Simulation summary

At the r²SCAN level, Sc4AuZnGa2 [R-3m] shows a distance to the convex hull of 22 meV/atom, an atomisation energy per atom of 3.99 eV per atom, a Fermi-level density of states of 0.59 per eV per atom, a band-structure Sommerfeld coefficient γ_band of 11.04 mJ/(mol K²), a density ρ of 6.40 g/cc and a spin-orbit-corrected formation energy per atom of -0.662 eV per atom.
At the r²SCAN level, La3YMg2 [#10] shows a distance to the convex hull of 30 meV/atom, an atomisation energy per atom of 3.28 eV per atom, a Fermi-level density of states of 1.08 per eV per atom, a band-structure Sommerfeld coefficient γ_band of 15.24 mJ/(mol K²) and a density ρ of 4.61 g/cc.
At the r²SCAN level, CoRhAs [#62] shows a distance to the convex hull of 115 meV/atom, an atomisation energy per atom of 4.60 eV per atom, a Fermi-level density of states of 0.52 per eV per atom, a band-structure Sommerfeld coefficient γ_band of 3.66 mJ/(mol K²) and a density ρ of 10.13 g/cc.
At the r²SCAN level, V8Cr2Co [C2/m] shows a distance to the convex hull of 21 meV/atom, an atomisation energy per atom of 4.50 eV per atom, a Fermi-level density of states of 0.83 per eV per atom, a band-structure Sommerfeld coefficient γ_band of 21.4 mJ/(mol K²) and a density ρ of 6.91 g/cc.
At the r²SCAN level, ScTiAg [#129] shows a distance to the convex hull of 60 meV/atom, an atomisation energy per atom of 3.98 eV per atom, a Fermi-level density of states of 0.77 per eV per atom, a band-structure Sommerfeld coefficient γ_band of 5.43 mJ/(mol K²) and a density ρ of 5.74 g/cc.
At the r²SCAN level, TmPtP [#187] (remark: 4f levels left out) shows a distance to the convex hull of 0.0 meV/atom, a Fermi-level density of states of 0.33 per eV per atom, a band-structure Sommerfeld coefficient γ_band of 2.37 mJ/(mol K²), a density ρ of 11.93 g/cc and a spin-orbit-corrected formation energy per atom of -1.481 eV per atom.
According to r²SCAN, La4CuIn [C2/c] has a distance to the convex hull of 75 meV/atom, an atomisation energy per atom of 3.91 eV per atom, a Fermi-level density of states of 1.07 per eV per atom, a band-structure Sommerfeld coefficient γ_band of 15.12 mJ/(mol K²) and a density ρ of 6.60 g/cc.
At the r²SCAN level, Hf7Co2Bi2 [#44] shows a distance to the convex hull of 71 meV/atom, an atomisation energy per atom of 5.55 eV per atom, a Fermi-level density of states of 0.74 per eV per atom, a band-structure Sommerfeld coefficient γ_band of 19.2 mJ/(mol K²), a density ρ of 12.87 g/cc and a spin-orbit-corrected formation energy per atom of -0.220 eV per atom.